(NO₂)(ClF₂) (No. 10); r²SCAN+D4; cell volume V 88.80 Å³; number of formula units Z 1
Tc (Fm-3m); DFT-PBE; cell volume V (4 atoms) 57.88 Å³
Sc₅Tl₃ (No. 140); DFT (r2SCAN); cell volume V (32 atoms) 753.3 Å³
Mg₃AlMo₄N₈ (No. 194); DFT (r2SCAN); cell volume V (Z = 2) 305.0 Å³
ScGaAl₂N₄ (No. 156); DFT-PBEsol; cell volume V 92.75 Å³; number of atoms in the cell 8; volume per atom 11.59 Å³
TiAu₂ (No. 139); DFT-PBEsol; cell volume V (Z = 2) 98.70 Å³
PtCu (No. 187); DFT (r2SCAN); cell volume V 27.32 Å³; number of formula units Z 1
MgCd₃O₄ (No. 139); DFT (LDA); cell volume V 190.0 Å³; number of atoms in the cell 16; volume per atom 11.87 Å³
KGe5As5P2 (P21/c); r²SCAN+rVV10; cell volume V (52 atoms) 1359 Å³
ZnCrF₄ (No. 2); r²SCAN+U; cell volume V (Z = 2) 169.2 Å³
SrCdO₂ (No. 123); DFT-PBE; cell volume V (4 atoms) 62.36 Å³
AgSbBr₆ (No. 84); r²SCAN+rVV10; cell volume V (Z = 2) 473.8 Å³